First-principles data

| crystal | space group | theory | result |
|---|---|---|---|
| BaAl₂O₄ | #5 | PET-OMat-S (machine-learned potential) | conventional cell volume 431.3 Å³; number of formula units Z 4 |
| K₂NaInBr₄ | #10 | SevenNet-l3i5 (machine-learned potential) | unit cell volume 285.8 Å³; number of formula units Z 1 |
| LaCoP | I41md | BEEF-vdW | cell volume (12 atoms) 228.4 Å³ |
| SiPd₂ | #139 | r2SCAN meta-GGA | unit cell volume (Z = 2) 84.31 Å³ |
| Sr2N | R-3m | PET-MAD-S 1.6 (machine-learned potential) | volume of the unit cell (hexagonal axes) 263.4 Å³; number of atoms in the cell 9 |
| CuIn₃Te₅ | #5 | r2SCAN+rVV10 | volume of the unit cell 2377 Å³; number of atoms in the cell 72 |
| MnSO₄ | #62 | r2SCAN+U | unit cell volume 298.6 Å³; number of atoms in the cell 24 |
| Ce₂Rh₂In | #127 | r2SCAN meta-GGA | volume of the conventional unit cell 215.7 Å³; number of atoms in the cell 10 |
| CdZn₃Se₃Te | #44 | HSE06 hybrid DFT | unit cell volume (32 atoms) 831.1 Å³; volume per atom 25.97 Å³ |
| ZrAs2Te | Pm | r2SCAN+rVV10 | volume of the conventional unit cell 101.2 Å³; number of formula units Z 1; volume per atom 25.31 Å³ |
| fluorite-type PtSn₂ | - | r2SCAN-L | conventional cell volume 279.2 Å³; number of atoms in the cell 12; volume per atom 23.27 Å³ |
| CaOF | #12 | SevenNet-0 (machine-learned potential) | conventional cell volume 161.3 Å³; number of formula units Z 4 |